Simulation summary

1. NbV2B6 (R-3m): WC (remark: doubtful: it includes the strain energy of another functional's geometry) enthalpy of mixing ΔH_mix from the P6/mmm end members NbB2 and VB2 35.68 meV atom⁻¹